Simulation summary

formula  space group  theory  remark  result
Sc4In2O  I4/mmm  Boltzmann equation in r²SCAN  without scattering by electrons; metallic, and in good metals electrons carry most of the heat; the lattice part leaves out scattering by electrons, so may be too high  max-to-min anisotropy ratio of the phonon thermal conductivity at room temperature from r²SCAN BTE calculations 4.28; lattice thermal conductivity along the least conductive direction at room temperature (r2SCAN) 1.97 W/m·K; directionally averaged lattice thermal conductivity κL at room temperature from the r2SCAN phonon BTE 6.28 W/m·K
ordered Mg0.75Cd0.25Se  P-43m, No. 215  Boltzmann equation in r²SCAN+rVV10  -  max-to-min anisotropy ratio of the phonon thermal conductivity at room temperature from r²SCAN BTE calculations 1.00; lattice contribution to the thermal conductivity along the least conducting axis at room temperature, calculated by solving the BTE with the r²SCAN functional 8.50 W/m·K; mean fractional phonon linewidth ⟨Γ/ω⟩ at room temperature from vdW-corrected r²SCAN 0.8 %; directionally averaged lattice thermal conductivity κL at room temperature from the r2SCAN phonon BTE 8.50 W/m·K